Calculated properties

Calculations on I-Cu2WS4 with rVV10 yield a cell volume (Z = 2) of 302.8 Å³.